Simulation summary

Bi2V3S6 in P63/mcm by r2SCAN meta-GGA → Bi 6s partial density of states at the Fermi level per eV per Bi atom 0.007, Bi 6p partial density of states at the Fermi level per eV per Bi atom 0.074, V 3d partial density of states at the Fermi level per eV per V atom 0.29, S 3p partial density of states at the Fermi level per eV per S atom 0.023
tetragonal Sc2MgAl in P4/mmm by r2SCAN meta-GGA → Sc 3d partial density of states at the Fermi level per eV per Sc atom 0.86, Al 3p partial density of states at the Fermi level per eV per Al atom 0.18